Calculated properties

According to PBEsol+DMFT, Ni5Au in Cmmm has a Sommerfeld coefficient γ of 120.12 mJ/(mol K²).

At the PBEsol+DMFT level, Cu1 Lu1 O3 in No. 221 (cell parameters taken from LaCuO₃) shows a Sommerfeld coefficient γ of 3.440 mJ/(mol K²).